DFT results

Formula  Symmetry  System  Functional  Average isomer shift relative to the SmPd3 source [mm/s]
Sr3Gd4O9  R3  155Gd Mössbauer spectrum  r2SCAN meta-GGA  0.44
Gd5O4(TeO3)2Br3  C2/m  155Gd Mössbauer spectrum  r2SCAN meta-GGA  0.54